First-principles data

formula & space group & functional & result \\
\hline
AgIrF6 & C2/m, No. 12 & DFT-r2SCAN & mean spins with what they induce (Ir) 2 μB \\
Ra2MnTaO6 & I4/mmm, No. 139 & r2SCAN+U & mean spins with what they induce (Mn) 4 μB \\
BaNi2V2O8 & R-3 & r2SCAN+U & mean spins with what they induce (Ni) 2 μB \\
AgMnPdO4 & Imma & DFT-r2SCAN & mean spins with what they induce (Mn) 3.94 μB \\
Ti2VSb & P4_2/mmc, No. 131 & DFT-r2SCAN & mean spins with what they induce (V) 1.87 μB \\
CaGeIrO6 & P-31c, No. 163 & DFT-r2SCAN & mean spins with what they induce (Ir) 2.76 μB \\